Simulation summary

r²SCAN+rVV10 with HSE06 band edges run on tetragonal TmOI(001) deposited on monoclinic TaON(111) (remark: 4f levels left out) finished: valence offset (film less substrate) = 0.305 eV, conduction offset (film less substrate) = 1.24 eV